Computed values

MgPtAl(100) surface (Pnma), outermost layer Mg, subsurface Al by r²SCAN → surface formation energy 1.28 J/m^2
nickel monosilicide (111) (Pnma)/samarium oxysulfide (01$\bar{1}$1) (P$\bar{3}$m1) junction by r²SCAN+rVV10 (remark: this method failed a lab check: work of separation) → work of separation per unit area 1.28 J/m^2